Calculated properties

C14H10N2O2 (P-1) | r2SCAN+rVV10 | N 2p orbital occupancy per atom: 3.2 | mean energy of the filled nitrogen 2p states measured from the valence band edge: -5.12 eV
MgCuGa (P-62m, no. 189), lattice parameters set to MgCuAl values | optB86b-vdW | density of states within about 0.2 eV of the Fermi energy: 0.336 states/eV per atom
Rb3Lu(PO4)2 (P-3m1, no. 164) | r²SCAN (remark: has imaginary modes) | electronic contribution to the dielectric constant: 2.67 | phonon contribution to the static permittivity: 7.92 | refractive index (RI): 1.63 | optical anisotropy Δn: 0.035 | normal-incidence reflectance below the band gap: 0.058 | electronic contribution to the polarizability: 19.0 Å³ per formula unit
Hf4ZrN4 (I4/m, no. 87) | r²SCAN | bare Drude plasma energy: 4.55 eV | lowest of the three principal unscreened plasma energies: 4.09 eV | lowest bulk plasmon energy: 18.89 eV | plasmonic figure of merit −ε′/ε″ at 633 nm: 0.16 | solar absorptance of an opaque sample: 37 % | T_vis of a 10 nm film: 24 %
YGaI4 (C2/m), neutral I vacancy (next to 2 Ga and 1 Y), 36-atom cell | RS-DDH | maximum site-projected spin moment: 0.187 Bohr magnetons
Sr3Pd4Zn2 (C2/m) | r²SCAN | lightness in the CIE L*a*b* color space: 77 | a* value: 0.00 | CIELAB b*: 6 | colour coordinate C* (CIELAB): 6
(101) Cs2TeO4 surface (Pnma, no. 62), terminated by 2 O over Cs, from the bulk band edges | r²SCAN | surface ionization potential: 6.37 eV
Li7N2At (R3m, no. 160) | r2SCAN shifted to the HSE06 gap | long-wavelength index of refraction: 2.20 | electronic contribution to the dielectric constant: 4.82 | real refractive index (589 nm): 2.37 | birefringence Δn at long wavelengths: 0.032 | Δn at 589 nm: 0.036 | direct absorption onset at α = 1 μm⁻¹: 2.51 eV